Crystal, Symmetry, Functional, Sommerfeld parameter γ [mJ/(mol K²)]
Au4Co3, "I4/mmm, tetragonal", PBEsol+DMFT, 160.30
RhPt2Cu, Pmmm, PBEsol+DMFT, 13.408